DFT results

compound & symmetry & theory & result \\
\hline
TlBa$_2$InO$_5$ & Ima2 & r²SCAN & unit cell volume 622.8 Å³; number of atoms in the cell 36 \\
Hf2NiPt & Pmc21 & r²SCAN & unit cell volume 139.6 Å³; number of formula units Z 2 \\
BaPtAuIn & R3m & r²SCAN+SOC & unit cell volume (hexagonal axes, 12 atoms) 320.1 Å³ \\
Mg$_4$SeTe$_3$ & R3m & PET-OMAD-S (machine-learned potential) & unit cell volume (hexagonal axes) 754.2 Å³; number of formula units Z 3 \\
In3P2Sb & Cm & HSE06 & unit cell volume (24 atoms) 685.4 Å³ \\
Sr2Co2ScN3 & Cmcm & r²SCAN & unit cell volume (32 atoms) 538.6 Å³ \\
PtCo$_7$Ge$_7$Si & Cm & PET-OMat-S (machine-learned potential) & unit cell volume 433.6 Å³; number of atoms in the cell 32 \\
Mg$_4$SiGe & R-3m & PBE & unit cell volume (hexagonal axes) 390.6 Å³; number of formula units Z 3 \\
Ge$_3$Si$_2$C & I-4m2 & r²SCAN & unit cell volume (Z = 2) 216.1 Å³ \\
Cd3MgS2Se2 & Cmm2 & MACE-MPA-0+D3(BJ) (machine-learned potential) & unit cell volume (16 atoms) 421.1 Å³ \\
YScGe$_2$ & Pmc2$_1$ & PET-MAD-S 1.6 (machine-learned potential) & unit cell volume 168.3 Å³; number of formula units Z 2 \\
Ba$_3$Pt$_2$Zn$_2$As$_4$ & P-3m1 & r²SCAN+rVV10 & unit cell volume (11 atoms) 273.2 Å³ \\